DFT results

Cs3BP2 [Immm] was studied in PBE, where its volume of the unit cell equals 468.7 Å³ and its number of formula units Z equals 2. NiFe7 [R-3m] was studied in r²SCAN, where its unit cell volume (hexagonal axes, Z = 3) equals 278.9 Å³. Within PBEsol, GaAl2In3P3As3 [Cm] is found to have a unit-cell volume of 576.8 Å³ and a number of formula units Z of 2. Within PBEsol, alpha-cristobalite SiO2 [P4_12_12] is found to have a cell volume V (Z = 4) of 177.1 Å³ and a volume per atom of 14.75 Å³.